First-principles data

Y2NiCu in Amm2; r2SCAN meta-GGA; single-crystal elastic constant C11: 109 GPa; single-crystal elastic constant C12: 63.9 GPa; single-crystal elastic constant C13: 68.8 GPa; single-crystal elastic constant C22: 97.3 GPa; single-crystal elastic constant C23: 59.0 GPa; single-crystal elastic constant C33: 96.1 GPa
Cu3Se2F2 in P21/c; r2SCAN meta-GGA; single-crystal elastic constant C11: 32.4 GPa; single-crystal elastic constant C12: 32.3 GPa; single-crystal elastic constant C13: 41.2 GPa; single-crystal elastic constant C22: 89.6 GPa; single-crystal elastic constant C23: 59.2 GPa; single-crystal elastic constant C33: 174 GPa
monoclinic La₄BiAsTe₂ in P2/m; r2SCAN+rVV10; single-crystal elastic constant C11: 100 GPa; single-crystal elastic constant C12: 30.9 GPa; single-crystal elastic constant C13: 47.6 GPa; single-crystal elastic constant C22: 103 GPa; single-crystal elastic constant C23: 47.8 GPa; single-crystal elastic constant C33: 87.3 GPa
CdAs2O6 in P-31m; r2SCAN meta-GGA; single-crystal elastic constant C11: 349 GPa; single-crystal elastic constant C12: 149 GPa; single-crystal elastic constant C13: 76.6 GPa; single-crystal elastic constant C33: 178 GPa; single-crystal elastic constant C44: 44.6 GPa; single-crystal elastic constant C15: 11.2 GPa
monoclinic Pt₅Te₄ in P2₁/c; r2SCAN meta-GGA; single-crystal elastic constant C46: -0.4 GPa
triclinic Mn₁₂O₇F₁₇ in P1; r2SCAN+U; single-crystal elastic constant C24: -1.9 GPa; single-crystal elastic constant C25: -7.1 GPa; single-crystal elastic constant C26: -18.4 GPa; single-crystal elastic constant C34: -7.1 GPa; single-crystal elastic constant C35: -8.4 GPa; single-crystal elastic constant C36: 5.0 GPa
hexagonal YNi₂Ga₃ in P6/mmm; r2SCAN meta-GGA; single-crystal elastic constant C11: 209 GPa; single-crystal elastic constant C12: 71.6 GPa; single-crystal elastic constant C13: 82.1 GPa; single-crystal elastic constant C33: 258 GPa; single-crystal elastic constant C44: 82.1 GPa
triclinic C₁₀H₂₄Cl₄CuN₄S₂ in P-1; r2SCAN+rVV10; single-crystal elastic constant C11: 28.1 GPa; single-crystal elastic constant C12: 5.6 GPa; single-crystal elastic constant C13: 8.3 GPa; single-crystal elastic constant C22: 78.6 GPa; single-crystal elastic constant C23: 13.6 GPa; single-crystal elastic constant C33: 16.3 GPa
orthorhombic CuInSnSe₄ in Imma; r2SCAN+rVV10; single-crystal elastic constant C11: 109 GPa; single-crystal elastic constant C12: 34.4 GPa; single-crystal elastic constant C13: 58.0 GPa; single-crystal elastic constant C22: 116 GPa; single-crystal elastic constant C23: 59.5 GPa; single-crystal elastic constant C33: 87.8 GPa
orthorhombic BaYCuSeS₂ in Cmcm; r2SCAN meta-GGA (remark: elastically unstable); single-crystal elastic constant C44: -10.8 GPa; single-crystal elastic constant C55: 31.8 GPa; single-crystal elastic constant C66: 42.5 GPa
monoclinic CaLa₂YSb₄ in P2/m; r2SCAN+rVV10; single-crystal elastic constant C44: 41.8 GPa; single-crystal elastic constant C55: 38.7 GPa; single-crystal elastic constant C66: 24.2 GPa; single-crystal elastic constant C15: -19.3 GPa; single-crystal elastic constant C25: 19.4 GPa; single-crystal elastic constant C35: -2.0 GPa
GeAsP in P21; r2SCAN+rVV10; single-crystal elastic constant C44: 28.0 GPa; single-crystal elastic constant C55: 26.6 GPa; single-crystal elastic constant C66: 62.1 GPa; single-crystal elastic constant C15: -0.4 GPa; single-crystal elastic constant C25: 0.5 GPa; single-crystal elastic constant C35: 0.9 GPa
monoclinic Sc₂Pd₃Cu₂ in C2/m; r2SCAN meta-GGA; single-crystal elastic constant C46: -5.9 GPa
tetragonal TiNiIrGa in I-4m2; r2SCAN meta-GGA; single-crystal elastic constant C11: 269 GPa; single-crystal elastic constant C12: 194 GPa; single-crystal elastic constant C13: 175 GPa; single-crystal elastic constant C33: 321 GPa; single-crystal elastic constant C44: 100 GPa; single-crystal elastic constant C66: 156 GPa
cubic AuCdSb in F-43m; r2SCAN meta-GGA; single-crystal elastic constant C11: 96.8 GPa; single-crystal elastic constant C12: 72.5 GPa; single-crystal elastic constant C44: 19.9 GPa
rhombohedral Pd₃Ag₂Sb₂ in R-3m; r2SCAN meta-GGA; single-crystal elastic constant C11: 167 GPa; single-crystal elastic constant C12: 120 GPa; single-crystal elastic constant C13: 64.0 GPa; single-crystal elastic constant C33: 152 GPa; single-crystal elastic constant C44: 17.5 GPa; single-crystal elastic constant C14: 17.6 GPa
SrNiGe in P213; r2SCAN meta-GGA; single-crystal elastic constant C11: 98.8 GPa; single-crystal elastic constant C12: 55.5 GPa; single-crystal elastic constant C44: 33.7 GPa
orthorhombic BaMgPdZn₂ in Imm2; r2SCAN meta-GGA; single-crystal elastic constant C44: 25.5 GPa; single-crystal elastic constant C55: 22.4 GPa; single-crystal elastic constant C66: 17.1 GPa
orthorhombic Sc₄O₄S₃ in Amm2; r2SCAN meta-GGA; single-crystal elastic constant C44: 27.8 GPa; single-crystal elastic constant C55: 18.5 GPa; single-crystal elastic constant C66: 81.2 GPa
monoclinic Tl₃Sr₂US₆ in C2/m; r2SCAN+rVV10; single-crystal elastic constant C11: 75.7 GPa; single-crystal elastic constant C12: 23.8 GPa; single-crystal elastic constant C13: 29.7 GPa; single-crystal elastic constant C22: 71.8 GPa; single-crystal elastic constant C23: 25.7 GPa; single-crystal elastic constant C33: 65.4 GPa
monoclinic Nb₂V₃Si₄ in P2₁/c; r2SCAN meta-GGA; single-crystal elastic constant C46: -7.1 GPa
MnSb in Pmma; r2SCAN meta-GGA; single-crystal elastic constant C44: 26.3 GPa; single-crystal elastic constant C55: 22.8 GPa; single-crystal elastic constant C66: 32.0 GPa
orthorhombic MnFeGe in Pnma; r2SCAN meta-GGA; single-crystal elastic constant C11: 201 GPa; single-crystal elastic constant C12: 119 GPa; single-crystal elastic constant C13: 67.7 GPa; single-crystal elastic constant C22: 148 GPa; single-crystal elastic constant C23: 91.5 GPa; single-crystal elastic constant C33: 125 GPa
orthorhombic Sr₄AlSn₃ in Pmm2; r2SCAN meta-GGA; single-crystal elastic constant C44: 18.8 GPa; single-crystal elastic constant C55: 24.3 GPa; single-crystal elastic constant C66: 33.4 GPa